According to r²SCAN+rVV10, the (1 0 0) face of Ba₂ZnS₃ in Pnma (outermost layer Ba, subsurface S and S, from the bulk band edges) has a surface electron affinity χ of 1.70 eV.
According to r2SCAN, Ba3Si4P6 in P21/m has a heat of formation of -0.82 eV atom⁻¹.